crystal; space group; theory; result
AlAs3Ga2; P3m1, trigonal; PET-OMAD-S (machine-learned potential); "lowest ω_opt(Γ) (< 0 if imaginary) 52.96 cm⁻¹; mean coefficient of linear thermal expansion at T = 300 K 5.140 ppm/°C; linear thermal expansivity normal to the c-axis at 300 K 5.200 ppm/°C; linear thermal expansion coefficient parallel to the c axis at 300 K 5.020 ppm/°C; thermodynamic Grüneisen parameter γ_th at 300 K 0.598; C_P(T = 300 K) 138.12 J/(mol K)"
Mo2Ta; Fmmm, orthorhombic; PET-OMAD-S (machine-learned potential); "lowest ω_opt(Γ) (< 0 if imaginary) 125.8 cm⁻¹; mean coefficient of linear thermal expansion at T = 300 K 5.296 ppm/°C; thermodynamic Grüneisen parameter γ_th at 300 K 1.520; C_P(T = 300 K) 70.95 J/(mol K); S(298.15 K) 93.87 J/(mol K)"